First-principles data

r²SCAN+rVV10 gives a Pm-3m NdB6 (111)/I4/mcm TlInSe2 (110) stack a minimum atom–atom distance between film and substrate of 2.75 angstrom and an interface dipole of 0.26 eV.
r²SCAN+rVV10 predicts that Fm-3m Rh(111) on P-3m1 Ba3MgNb2O9(11-20) has a minimum atom–atom distance between film and substrate of 2.03 angstrom and an interface dipole of 1.52 eV.
r²SCAN+rVV10 gives a P63/mcm Sc5Ge3 (0001)/P-3m1 CaZn2P2 (0001) stack a minimum atom–atom distance between film and substrate of 2.51 angstrom and an interface dipole of -1.53 eV.
r²SCAN+rVV10 predicts that Pm-3m PbTiO3(100) on F-43m CdSe(100) has a minimum atom–atom distance between film and substrate of 2.18 angstrom.
r²SCAN+rVV10 gives a Fm-3m Pt (100)/R-3m CuGaO2 (01-12) stack a minimum atom–atom distance between film and substrate of 2.15 angstrom and an interface dipole of 0.970 eV.
r²SCAN+rVV10 gives a P63/mmc Ho (0001)/P41212 SiO2 (101) stack a minimum atom–atom distance between film and substrate of 2.27 angstrom and an interface dipole of -2.33 eV.
r²SCAN+rVV10 gives a P-62m Pt2Ge (11-21)/R-3m Bi2Te2Se (0001) stack a minimum atom–atom distance between film and substrate of 2.64 angstrom.
r²SCAN+rVV10 gives a Cmcm LaRh (010)/Fm-3m NaH (100) stack a minimum atom–atom distance between film and substrate of 2.76 angstrom and an interface dipole of 1.00 eV.
r²SCAN+rVV10 predicts that a Cmcm ZrGe2 (010)/I41/amd TiO2 (112) stack has a minimum atom–atom distance between film and substrate of 2.04 angstrom and an interface dipole of -1.67 eV.
r²SCAN+rVV10 gives a P42/mnm TaO2 (110)/Pmc21 InGaN2 (110) [wurtzite (10-10)] stack a minimum atom–atom distance between film and substrate of 1.92 angstrom and an interface dipole of 0.71 eV.
r²SCAN+rVV10 predicts that a P213 CoSi (100)/P-4m2 InGaP2 (100) [zincblende (110)] stack has a minimum atom–atom distance between film and substrate of 2.19 angstrom and an interface dipole of -0.29 eV.
r²SCAN+rVV10 predicts that an I4/mmm TiH2 (101)/P63mc AlN (11-20) stack has a minimum atom–atom distance between film and substrate of 1.70 angstrom and an interface dipole of 0.38 eV.
r²SCAN+rVV10 gives an Im-3m Fe (110)/Pm-3m KZnF3 (110) stack, coincidence cell 2 a minimum atom–atom distance between film and substrate of 2.08 angstrom and an interface dipole of 0.0600 eV.
r²SCAN+rVV10 gives a P-6m2 WC (10-10)/I-42m Cu2CdSiTe4 (001) stack a minimum atom–atom distance between film and substrate of 2.09 angstrom and an interface dipole of 0.809 eV.
r²SCAN+rVV10 predicts that a Pm-3m HoHg (110)/R-3c GaF3 (01-12) stack has a minimum atom–atom distance between film and substrate of 2.07 angstrom and an interface dipole of -3.55 eV.
r²SCAN+rVV10 gives a Fm-3m GeTe (100)/F-43m InP (100) stack, coincidence cell 2 a minimum atom–atom distance between film and substrate of 2.38 angstrom.